Calculated properties

Compound & Symmetry & Method & Result \\
\hline
TaV$_5$ & P$\bar{6}$2m, no. 189 & PBEsol & E$_f$ 0.30 eV per atom \\
BiGaMg & Pnma, no. 62 & r²SCAN+rVV10 & electric field gradient V$_{zz}$ at Mg 0.35 ×10²¹ V/m²; EFG asymmetry parameter η at the Mg site 0.39; absolute value of eQV_zz/h at the magnesium nucleus 1.67 MHz; highest-frequency Mg NQR line 0.486 MHz; electric field gradient V$_{zz}$ at Ga -5.06 ×10²¹ V/m²; EFG asymmetry parameter η at the Ga site 0.14 \\
YScB4 & Immm & r2SCAN & average partial charge on yttrium by Bader partitioning 1.64 e; average partial charge on scandium by Bader partitioning 1.60 e; average partial charge on boron by Bader partitioning -0.81 e \\
3R-tungsten diselenide & - & r²SCAN+rVV10 & one-dimensional rms displacement of W atoms at 0 K 0.028 Å; one-dimensional rms displacement of Se atoms at 0 K 0.036 Å \\